First-principles data

compound & space group & theory & result \\
\hline
ScCoNi$_3$As$_4$ & P3m1, no. 156 & r²SCAN+rVV10 & unit-cell volume 134.5 Å³; number of atoms in the cell 9 \\
SnGeSi6 & R3 & PET-OMat-S (machine-learned potential) & conventional cell volume (hexagonal axes) 488.0 Å³; number of formula units Z 3; volume per atom 20.34 Å³ \\
ordered In$_{0.5}$Al$_{0.5}$Sb & P-4m2, no. 115 & PBEsol & unit cell volume 126.1 Å³; number of atoms in the cell 4; volume per atom 31.52 Å³ \\
CdZnSe$_2$ & P3m1, no. 156 & PET-OMAD-S (machine-learned potential) & unit-cell volume 201.6 Å³; number of formula units Z 2 \\
Ag$_5$Al$_3$ & Pmm2, no. 25 & r²SCAN & unit cell volume 132.3 Å³; number of atoms in the cell 8 \\
Ir$_2$NiSi$_2$ & P3m1, no. 156 & PBEsol & volume of the conventional unit cell 147.9 Å³; number of formula units Z 2; volume per atom 14.79 Å³ \\
Mg$_3$LuSc$_2$ & P-3m1, no. 164 & PET-OMAD-S (machine-learned potential) & volume of the unit cell 140.1 Å³; number of atoms in the cell 6 \\
Hf2BBi & P63/mmc & r²SCAN+rVV10 & unit cell volume 151.9 Å³; number of atoms in the cell 8 \\
zinc aluminate spinel & - & HSE06 & unit cell volume (56 atoms) 528.1 Å³; volume per atom 9.430 Å³ \\
Co & Fd-3m & EAM (force field) & cell volume (24 atoms) 292.4 Å³; volume per atom 12.18 Å³ \\
MgPd2In3 & P6/mmm & HSEsol & cell volume (Z = 1) 123.7 Å³ \\
Cs$_2$MnCl$_5$Br & I4mm, no. 107 & r²SCAN+rVV10 & unit cell volume 525.6 Å³; number of atoms in the cell 18 \\
VTa2Si6 & Fmmm & PBE & volume of the conventional unit cell 513.4 Å³; number of formula units Z 4 \\
Pd$_2$Co$_3$NiSn$_8$ & P1, no. 1 & MACE-MPA-0 (machine-learned potential) & unit cell volume 265.6 Å³; number of formula units Z 1 \\
TlRhS$_2$ & R3m, no. 160 & r²SCAN & cell volume (hexagonal axes, 12 atoms) 245.1 Å³ \\
Zr$_2$GeO$_6$ & P321, no. 150 & r²SCAN & cell volume (27 atoms) 309.7 Å³; volume per atom 11.47 Å³ \\
ordered In$_{0.75}$Ga$_{0.25}$N & P-43m, no. 215 & r²SCAN & volume of the conventional unit cell 115.6 Å³; number of atoms in the cell 8 \\
C2H3P & Cmc21 & PBEsol+D3(BJ) & volume of the conventional unit cell (24 atoms) 274.3 Å³ \\
SrFe2O3(OH)2·9H2O & P-1 & r²SCAN+rVV10 & unit cell volume (74 atoms) 626.8 Å³ \\
BeZnGe$_2$As$_4$ & I-4, no. 82 & WC & volume of the unit cell 336.9 Å³; number of atoms in the cell 16 \\
CrNi$_5$ & P-62m, no. 189 & SevenNet-l3i5 (machine-learned potential) & unit cell volume (Z = 1) 65.46 Å³; volume per atom 10.91 Å³ \\
AlN (aluminum nitride) & P6$_3$/mmc, no. 194 & LDA & volume of the conventional unit cell (4 atoms) 58.37 Å³ \\
LaHBrF & R-3m, no. 166 & r²SCAN+rVV10 & volume of the conventional unit cell (hexagonal axes) 457.4 Å³; number of formula units Z 6 \\
Mg$_3$PbSe$_4$ & P-43m, no. 215 & rev-vdW-DF2 & cell volume (8 atoms) 244.5 Å³; volume per atom 30.57 Å³ \\